SevenNet-0 (machine-learned potential) predicts that rhombohedral CdGaSbTe in R3m, rhombohedral (+2.25% (0001) biaxial strain) has a volume of 34.3 Å³ per atom.
r²SCAN gives tetragonal MoPd4Pt4 in I4/mmm, tetragonal a unscreened plasma energy of free electrons of 4.74 eV, a least unscreened plasma energy over polarisations of 4.50 eV, a plasmonic quality −ε1/ε2 at 633 nm of 0.43, a sunlight absorbed by an opaque piece of 27 %, a daylight through a 10 nm film of 10 % and a width of hyperbolic range of 0.00 eV.
r²SCAN gives PdZnIn in I4/mmm a volume of 17.5 Å³ per atom.
r2SCAN+U predicts that Mg2NiO3 in Immm (at 300 K) has a lattice thermal conductivity of 32 W/(m K), an isotopically pure lattice thermal conductivity of 34 W/(m K), a lattice thermal conductivity in 100 nm grains of 15 W/(m K), a lattice thermal diffusivity of 9.5 mm²/s, an isochoric heat capacity of 3.41 MJ/(m³ K) and a heat capacity weighted anharmonic linewidth percent of frequency of 0.92.
r²SCAN predicts that tetragonal LiAlO2 in P-4m2, tetragonal has a shear modulus of 65 GPa and a Young's modulus of 164 GPa.
r²SCAN gives Os-189 Mossbauer data on tetragonal ThOsSi3 in I4mm, tetragonal an isomer shift against a source of ¹⁸⁹Ir (Os) of -0.37 mm/s.
r²SCAN predicts that Ca3Hf3WN8 in R-3m has a mean Bader basin volume (Ca) of 11.8 Å³, a mean Bader basin volume (Hf) of 10.7 Å³, a mean Bader basin volume (W) of 9.7 Å³ and a mean Bader basin volume (N) of 15.3 Å³.
HSE06 gives an O monovacancy (V_O) in trigonal Mg2CdO3 in P-3m1, trigonal (crystallographic site 2d, x/a = 1/3, y/b = 2/3, z/c = 0.81) (remark: further charges may be stable) a transition level above valence band (+2/+1) of 2.00 eV, a transition level below conduction band (+2/+1) of 1.64 eV, a transition level above valence band (+1/0) of 2.28 eV and a transition level below conduction band (+1/0) of 1.36 eV.
r²SCAN gives orthorhombic WInO4 in Cmmm, orthorhombic (uniaxially strained by -1% along [010]) a lattice constant a of 6.775 Å, a lattice constant b of 6.937 Å, a lattice constant c of 3.078 Å, a density of 8.326 g/cm³, a mean distance to the nearest neighbour of 1.983 Å and a shortest distance from W to its first shell of neighbours of 1.897 Å.
r²SCAN gives Nb6C2N in P-3m1 a permittivity at 633 nm (ε1) of 4.1 and a permittivity at 633 nm (ε2) of 25.
r2SCAN+U gives a rhombohedral La2MgVO6(0001) slab in R-3, rhombohedral (outermost layer LaO3, subsurface V, from the bulk band edges) a surface electron affinity of 2.53 eV.
r2SCAN+rVV10 predicts that orthorhombic SrInAs in Pnma, orthorhombic has an interband ε2 (0.5 eV) of 10, an interband ε2 (0.75 eV) of 6.5, an interband ε2 (1 eV) of 5.4, an interband ε2 (1.25 eV) of 4.0, an interband ε2 (1.5 eV) of 4.1 and an interband ε2 (2 eV) of 12.
vdW-DF-C09 gives rhombohedral CsLaSe2 in R-3m, rhombohedral a formation energy of -1.96 eV per atom.
r2SCAN+rVV10 gives a chemically disordered alloy of AgInTeS in I-42d, tetragonal a mean nearest neighbour distances (Ag–Te) of 2.79 Å, a mean nearest neighbour distances (Ag–S) of 2.55 Å, a mean nearest neighbour distances (In–Te) of 2.78 Å and a mean nearest neighbour distances (In–S) of 2.50 Å.
r²SCAN predicts that orthorhombic Nb6PdSn in Cmmm, orthorhombic has a width of hyperbolic range of 0.00 eV and a mean interband ε2 from 800 to 2500 nm of 53.
r2SCAN with HSE06 band edges gives interstitial Hf (Hf_i) in trigonal Hf2(CN2)N2 in P-3m1, trigonal a zero phonon line (electron capture at charge +1) of 1.82 eV, a relaxation energy (electron capture at charge +1) of 1.01 eV, a mean phonon energy (electron capture at charge +1) of 44 meV, a lower bound on the Huang Rhys factor (electron capture at charge +1) of 23.0, a classical barrier to nonradiative capture (electron capture at charge +1) of 0.16 eV and an emission peak if radiative (electron capture at charge +1) of 0.80 eV.
r²SCAN predicts that the Mg_Mo + Mo_Mg antisite pair in orthorhombic Mg3MoN4 in Pmn2_1, orthorhombic (charge: 0) has an energy to exchange two nearby atoms of 3.93 eV.
r²SCAN predicts that CuInO in Pc has a density of 7.87 g/cm³, a cohesive energy of 4.02 eV/atom and a states at Fermi level of 0.104 per eV per atom.
r2SCAN + SOC predicts that triclinic MnNbF6 in P-1, triclinic has an orbital moments (spins along [−0.91 1 −0.15], Nb) of -0.071 μB and an orbital moments (spins along [0.34 0.55 1], Nb) of -0.031 μB.
BEEF-vdW, on RPBE's structures predicts that an orthorhombic SrRh(010) slab in Cmcm, orthorhombic (slab: large) has an adsorption energy of H by BEEF-vdW of -0.43 eV, an adsorption energy of CH3 by BEEF-vdW of 0.51 eV and an adsorption energy of H less that of CH3 by BEEF-vdW of -0.94 eV.
r²SCAN gives tetragonal Y5AgZn2 in I4/mcm, tetragonal a plasma frequency of 2.03 eV, a rms Fermi velocity of 2.14 ×10⁵ m/s, a resistivity times mean free path of 28.2 ×10⁻¹⁶ Ω m², a lowest plasma frequency of 1.94 eV, a highest plasma frequency of 2.07 eV and a resistivity times mean free path along best axis of 27.9 ×10⁻¹⁶ Ω m².
r2SCAN+U predicts that tetragonal Sr2MnPaO6 in I4/mmm, tetragonal has a net magnetic moment of 0.00 μB per atom.
r2SCAN shifted to the HSE06 gap gives trigonal MgTiWO6 in P-31c, trigonal a refractive index at long wavelengths of 2.22, an electronic permittivity of 4.93, a refractive index at 589 nm of 2.30, a birefringence at long wavelengths of 0.216, a birefringence at 589 nm of 0.242 and a Abbe number of 21.
r2SCAN+U predicts that YVF6 in Fm-3m has a field gradient Vzz (F) of 7.64 ×10²¹ V/m² and a field gradient's asymmetry (F) of 0.23.